Compound	Symmetry	Method	Remark	Result
chromium tetraboride	Immm, no. 71	PBEsol	-	unit cell volume (10 atoms) 72.81 Å³
Fe4AsP	P4mm	PBEsol	-	unit cell volume (6 atoms) 69.25 Å³
Ba₂CeO₆Tc	Fm-3m, no. 225	PBEsol	-	unit cell volume 593.6 Å³; number of atoms in the cell 40
AlAu₂Zn	P4/mmm, no. 123	r2SCAN+SOC	-	unit cell volume 62.84 Å³; number of formula units Z 1
NaLiTi2O4	C2/m	PBEsol	-	unit cell volume (16 atoms) 155.3 Å³
Cu₆Ge	R-3m, no. 166	PBEsol	-	unit cell volume (hexagonal axes, Z = 3) 251.9 Å³
C₃La₃Ru	Cmcm, no. 63	r2SCAN	-	unit cell volume 541.5 Å³; number of atoms in the cell 28; volume per atom 19.34 Å³
Mo₃Ni₄Ru₆Ta₃	Fmm2, no. 42	r2SCAN	-	unit cell volume 896.3 Å³; number of atoms in the cell 64; volume per atom 14.00 Å³
In₄Pd₃	I4/mmm, no. 139	PET-OMat-S (machine-learned potential)	doubtful: it relaxed to a cell whose proportions differ from the given one's by over 8%	unit cell volume (14 atoms) 273.2 Å³
Fe3Al	Fm-3m	EAM (force field)	-	unit cell volume (16 atoms) 200.6 Å³; volume per atom 12.54 Å³
NbSi₄VW₂	Pmm2, no. 25	PBEsol	doubtful: it relaxed to a cell whose proportions differ from the given one's by over 8%	unit cell volume (8 atoms) 115.6 Å³
F₇TaTi	P2₁, no. 4	r2SCAN+U+rVV10	-	unit cell volume 220.1 Å³; number of atoms in the cell 18; volume per atom 12.23 Å³